HSE06 + spin-orbit coupling gives holes in Cs2KRhF6 [Fm-3m] (remark: The holes are so heavy that they may hop rather than move in bands, which the calculation assumes) a thermoelectric power (TEP) at 300 K with doping of 1e+18 per cubic centimetre of 808 μV K⁻¹, a thermoelectric power (TEP) at 300 K with doping of 1e+19 per cubic centimetre of 610 μV K⁻¹, a thermoelectric power (TEP) at 300 K with doping of 1e+20 per cubic centimetre of 411 μV K⁻¹ and a thermoelectric power (TEP) at 300 K with doping of 1e+21 per cubic centimetre of 205 μV K⁻¹.
r2SCAN predicts that BaAgIn2 [Cmcm] has a barium 5d density of states at the Fermi energy per eV per barium atom of 0.53, a silver 4d density of states at the Fermi energy per eV per silver atom of 0.057, an indium 5s density of states at the Fermi energy per eV per indium atom of 0.066 and an indium 5p density of states at the Fermi energy per eV per indium atom of 0.51.